K2GeF2Cl4 (I4/mmm) was studied in SevenNet-l3i5 (machine-learned potential), where its volume of the unit cell (18 atoms) equals 443.3 Å³.
Within DFT-r2SCAN, tetragonal F₁₁SrTc₂ (No. 140) is found to have a unit cell volume of 868.0 Å³ and a number of formula units Z of 4.